Calculated properties

YInBi (space group I4/mmm, tetragonal) by r²SCAN+rVV10 -> Y 4d projected DOS at the Fermi level (states/eV per Y atom) 0.56, In 5s projected DOS at the Fermi level (states/eV per In atom) 0.082, In 5p projected DOS at the Fermi level (states/eV per In atom) 0.35, Bi 6s projected DOS at the Fermi level (states/eV per Bi atom) 0.015, Bi 6p projected DOS at the Fermi level (states/eV per Bi atom) 0.32
Ag2NiPO4 (space group Pmn21, orthorhombic) by r²SCAN+U -> Ag 4d projected DOS at the Fermi level (states/eV per Ag atom) 0.029, Ni 3d projected DOS at the Fermi level (states/eV per Ni atom) 0.027, P 3p projected DOS at the Fermi level (states/eV per P atom) 0.004, O 2p projected DOS at the Fermi level (states/eV per O atom) 0.029
La2RhIrSn4 (space group Amm2, orthorhombic) by r²SCAN -> La 5d projected DOS at the Fermi level (states/eV per La atom) 0.54, La 4f projected DOS at the Fermi level (states/eV per La atom) 0.086, Rh 4d projected DOS at the Fermi level (states/eV per Rh atom) 0.40, Ir 5d projected DOS at the Fermi level (states/eV per Ir atom) 0.43, Sn 5s projected DOS at the Fermi level (states/eV per Sn atom) 0.041, Sn 5p projected DOS at the Fermi level (states/eV per Sn atom) 0.26
La2ZnGe3 (space group Pmm2, orthorhombic) by r²SCAN -> La 5d projected DOS at the Fermi level (states/eV per La atom) 0.48, La 4f projected DOS at the Fermi level (states/eV per La atom) 0.078, Zn 3d projected DOS at the Fermi level (states/eV per Zn atom) 0.009, Ge 4s projected DOS at the Fermi level (states/eV per Ge atom) 0.048, Ge 4p projected DOS at the Fermi level (states/eV per Ge atom) 0.14
Y6InAs2Se3 (space group C2/m, monoclinic) by r²SCAN+rVV10 -> Y 4d projected DOS at the Fermi level (states/eV per Y atom) 0.42, In 5s projected DOS at the Fermi level (states/eV per In atom) 0.004, In 5p projected DOS at the Fermi level (states/eV per In atom) 0.37, As 4s projected DOS at the Fermi level (states/eV per As atom) 0.003, As 4p projected DOS at the Fermi level (states/eV per As atom) 0.065, Se 4p projected DOS at the Fermi level (states/eV per Se atom) 0.060
Zr4WZn3 (space group P4/mmm, tetragonal) by r²SCAN -> Zr 4d projected DOS at the Fermi level (states/eV per Zr atom) 0.67, W 5d projected DOS at the Fermi level (states/eV per W atom) 0.77, Zn 3d projected DOS at the Fermi level (states/eV per Zn atom) 0.012
MnRh2Te2Se2 (space group C2/m) by r²SCAN -> Mn 3d projected DOS at the Fermi level (states/eV per Mn atom) 0.033, Rh 4d projected DOS at the Fermi level (states/eV per Rh atom) 0.067, Te 5s projected DOS at the Fermi level (states/eV per Te atom) 0.004, Te 5p projected DOS at the Fermi level (states/eV per Te atom) 0.055, Se 4p projected DOS at the Fermi level (states/eV per Se atom) 0.086
Ti2Cu3Ga3 (space group Pmmm, orthorhombic) by r²SCAN -> Ti 3d projected DOS at the Fermi level (states/eV per Ti atom) 1.49, Cu 3d projected DOS at the Fermi level (states/eV per Cu atom) 0.20, Ga 4s projected DOS at the Fermi level (states/eV per Ga atom) 0.024, Ga 4p projected DOS at the Fermi level (states/eV per Ga atom) 0.25
YSc2Rh (space group Cmcm, orthorhombic) by r²SCAN -> Y 4d projected DOS at the Fermi level (states/eV per Y atom) 1.21, Sc 3d projected DOS at the Fermi level (states/eV per Sc atom) 1.06, Rh 4d projected DOS at the Fermi level (states/eV per Rh atom) 0.20
La2Ag2Si3 (space group Cmcm) by r²SCAN -> La 5d projected DOS at the Fermi level (states/eV per La atom) 0.33, La 4f projected DOS at the Fermi level (states/eV per La atom) 0.071, Ag 4d projected DOS at the Fermi level (states/eV per Ag atom) 0.038, Si 3p projected DOS at the Fermi level (states/eV per Si atom) 0.16
Ca4PdGe3 (space group Pmm2, orthorhombic) by r²SCAN -> Ca 3d projected DOS at the Fermi level (states/eV per Ca atom) 0.44, Pd 4d projected DOS at the Fermi level (states/eV per Pd atom) 0.21, Ge 4s projected DOS at the Fermi level (states/eV per Ge atom) 0.040, Ge 4p projected DOS at the Fermi level (states/eV per Ge atom) 0.43
BaCa2Ag4 (space group Immm) by r²SCAN -> Ba 5d projected DOS at the Fermi level (states/eV per Ba atom) 0.60, Ca 3d projected DOS at the Fermi level (states/eV per Ca atom) 0.41, Ag 4d projected DOS at the Fermi level (states/eV per Ag atom) 0.024
Ca2Pt3CuSn4 (space group P-4m2, tetragonal) by r²SCAN -> Ca 3d projected DOS at the Fermi level (states/eV per Ca atom) 0.36, Pt 5d projected DOS at the Fermi level (states/eV per Pt atom) 0.25, Cu 3d projected DOS at the Fermi level (states/eV per Cu atom) 0.12, Sn 5s projected DOS at the Fermi level (states/eV per Sn atom) 0.041, Sn 5p projected DOS at the Fermi level (states/eV per Sn atom) 0.46
Ag2Al13 (space group P-1, triclinic) by r²SCAN -> Ag 4d projected DOS at the Fermi level (states/eV per Ag atom) 0.083, Al 3p projected DOS at the Fermi level (states/eV per Al atom) 0.25
Ca2Pd4AuSn3 (space group P-4m2, tetragonal) by r²SCAN -> Ca 3d projected DOS at the Fermi level (states/eV per Ca atom) 0.33, Pd 4d projected DOS at the Fermi level (states/eV per Pd atom) 0.29, Au 5d projected DOS at the Fermi level (states/eV per Au atom) 0.087, Sn 5s projected DOS at the Fermi level (states/eV per Sn atom) 0.049, Sn 5p projected DOS at the Fermi level (states/eV per Sn atom) 0.67
Pa2ZnAl3 (space group P63/mmc) by r²SCAN -> Pa 6d projected DOS at the Fermi level (states/eV per Pa atom) 0.53, Pa 5f projected DOS at the Fermi level (states/eV per Pa atom) 1.46, Zn 3d projected DOS at the Fermi level (states/eV per Zn atom) 0.019, Al 3p projected DOS at the Fermi level (states/eV per Al atom) 0.18